GaCrMoO6 (space group P42nm) (at 300 K) was studied in r2SCAN+U, where its cubic forces at classical thermal displacements percent of harmonic equals 14, its four phonon percent of heat carrying phonons scattering equals 6 and its tunnelling percent of conductivity equals 7.